optB88-vdW gives Hf$_{5}$MoRu$_{4}$ intermetallic (space group P4/mmm) a unit-cell volume (10 atoms) of 172.1 Å³.

Stillinger-Weber (force field) gives Cd$_{3}$HgS$_{4}$ (cadmium mercury sulfide) (space group P3m1) a unit cell volume of 199.3 Å³ and a number of formula units Z of 1.

HSE06 hybrid DFT predicts that ordered IrGe$_{0.5}$Si$_{0.5}$P (space group Pm) has a conventional cell volume of 91.92 Å³, a number of atoms in the cell of 6 and a volume per atom of 15.32 Å³.

r2SCAN meta-GGA predicts that Sn$_{2}$PbSi (tin lead silicide) (space group C2/m) has a cell volume (16 atoms) of 517.2 Å³.

DFT-LDA predicts that NiIr3 (space group P4/mmm) has a unit cell volume (Z = 1) of 52.18 Å³.

rev-vdW-DF2 gives Ge$_{2}$BiSbTe$_{5}$ (space group R3m) a volume of the unit cell (hexagonal axes, 27 atoms) of 844.2 Å³.

DFT (PBE) gives SrCo$_{3}$Ni$_{2}$Sn intermetallic (space group P6$_{3}$/mmc) a unit-cell volume (Z = 4) of 424.8 Å³.

PET-OMAD-S (machine-learned potential) gives HgTlAlSeTe3 (space group P1) a cell volume of 220.5 Å³, a number of atoms in the cell of 7 and a volume per atom of 31.50 Å³.

rigid-ion Morse (force field) gives Mg$_{3}$ZnO$_{4}$ (magnesium zinc oxide) (space group R$\bar{3}$m) a volume of the unit cell (hexagonal axes) of 225.8 Å³ and a number of formula units Z of 3.

r2SCAN meta-GGA predicts that 3C-SiC (space group F$\bar{4}$3m) has a conventional cell volume of 82.61 Å³ and a number of atoms in the cell of 8.

PET-OMAD-S (machine-learned potential) gives Ti3Mo3C2P4 (space group P-3m1) a unit cell volume (12 atoms) of 155.5 Å³ and a volume per atom of 12.96 Å³.

r2SCAN meta-GGA predicts that IrRh2Co5 (space group C2221) has a unit cell volume of 397.2 Å³ and a number of formula units Z of 4.

r2SCAN meta-GGA gives ScHf$_{3}$N$_{4}$ (scandium hafnium nitride) (space group Pm$\bar{3}$m) a cell volume V (8 atoms) of 91.92 Å³.

r2SCAN meta-GGA predicts that CaFeO3 (space group R3) has a conventional cell volume (hexagonal axes) of 349.5 Å³, a number of atoms in the cell of 30 and a volume per atom of 11.65 Å³.

DFT (PBE) gives α-KNO$_{3}$ (space group Pnma) a volume of the conventional unit cell of 339.6 Å³ and a number of formula units Z of 4.

r²SCAN+rVV10 predicts that Hg$_{3}$CdCl$_{8}$ (mercury cadmium chloride) (space group R$\bar{3}$m) has a unit cell volume (hexagonal axes) of 908.6 Å³, a number of formula units Z of 3 and a volume per atom of 25.24 Å³.